Computed values

We ran rVV10 on W2N3I3 (Pm) and found that its mean distance from the W site to its first shell of neighbours is 2.034 Å.